DFT results

1. Ni3CoSi4 in #6: DFT-PBEsol cell volume V (8 atoms) 94.28 Å³, volume per atom 11.79 Å³
2. Ni4TiHf2As4 in #6: DFT (r2SCAN) cell volume V 169.3 Å³, number of atoms in the cell 11
3. SrBaGeSe4 in #6: PET-OMAD-S (machine-learned potential) cell volume V 405.6 Å³, number of formula units Z 2
4. AlGaNAs in #31: DFT (r2SCAN) cell volume V (Z = 2) 129.2 Å³
5. HgAgTlTe2 in #62: r2SCAN+rVV10 cell volume V (Z = 4) 593.4 Å³
6. LaPtSiN in P4/nmm: optB88-vdW cell volume V 135.9 Å³, number of atoms in the cell 8
7. In2RhLi in #225: DFT (r2SCAN) cell volume V 271.2 Å³, number of formula units Z 4, volume per atom 16.95 Å³
8. Al2GaIn2P5 in #119: OFR2 cell volume V 444.1 Å³, number of formula units Z 2
9. K4La3PrSe8 in R-3m: r2SCAN+rVV10 cell volume V (hexagonal axes) 1517 Å³, number of atoms in the cell 48
10. Fe4Li4P2SbAs in #107: DFT-PBEsol cell volume V 344.5 Å³, number of formula units Z 2
11. Ba2Tc3O8 in Cmmm: PBE0 cell volume V (Z = 2) 326.0 Å³
12. Mo2CaSrO8 in #82: DFT (r2SCAN) cell volume V (24 atoms) 332.3 Å³
13. RbCsH2 in #123: AM05 cell volume V (4 atoms) 101.2 Å³
14. InScY2N4 in #139: DFT-PBEsol cell volume V (16 atoms) 210.8 Å³, volume per atom 13.17 Å³
15. Au2Y3Si in #123: DFT-PBEsol cell volume V (6 atoms) 131.8 Å³, volume per atom 21.97 Å³
16. vacancy-ordered double perovskite ZrCs2Br6 in #225: DFT (r2SCAN) cell volume V (36 atoms) 1329 Å³
17. SrTe2O6 in #63: MACE-MPA-0 (machine-learned potential) cell volume V (Z = 4) 544.5 Å³
18. NiCo4VS8 in R3m: DFT (r2SCAN) cell volume V (hexagonal axes) 630.8 Å³, number of formula units Z 3
19. Zr3CS4 in #166: DFT (r2SCAN) cell volume V (hexagonal axes, Z = 3) 492.5 Å³, volume per atom 20.52 Å³
20. PtAgSr2O6 in #14: DFT (r2SCAN) cell volume V (20 atoms) 268.0 Å³, volume per atom 13.40 Å³
21. Ru2CuPtO8 in Immm: r2SCAN+SOC cell volume V 249.7 Å³, number of formula units Z 2
22. Zn2Sb3I in #15: r2SCAN+rVV10 cell volume V (24 atoms) 700.6 Å³, volume per atom 29.19 Å³
23. LiBO2 in P21/c: rVV10 cell volume V 149.1 Å³, number of formula units Z 4, volume per atom 9.320 Å³
24. BiGa3O6 in C2/c: DFT (r2SCAN) cell volume V (40 atoms) 482.8 Å³, volume per atom 12.07 Å³
25. Ru5Nb2B2Sb in #127: DFT (r2SCAN) cell volume V 266.8 Å³, number of formula units Z 2
26. α′-Ag3In in Pm-3m: LAK cell volume V (Z = 1) 82.03 Å³
27. Ta2Au in I4/mcm: DFT-PBEsol cell volume V 215.5 Å³, number of atoms in the cell 12
28. Sr2HgF6 in Immm: DFT (r2SCAN) cell volume V 279.4 Å³, number of formula units Z 2, volume per atom 15.52 Å³
29. rock-salt LiBr in #225: DFT (r2SCAN) cell volume V (8 atoms) 164.6 Å³
30. CuYSi2 in #12: DFT (r2SCAN) cell volume V (Z = 4) 269.4 Å³, volume per atom 16.84 Å³
31. ZrCuRbTe3 in #36: hybrid DFT (HSE06) cell volume V 759.8 Å³, number of atoms in the cell 24
32. La2GeI2 in C2/m: PBE+D3(BJ) cell volume V (Z = 2) 365.4 Å³, volume per atom 36.54 Å³